1. Mg$_3$Rh$_5$ (Cmmm, orthorhombic): DFT (r2SCAN) mean Bader basin volume (Mg) 5.0 Å³, mean Bader basin volume (Rh) 20.2 Å³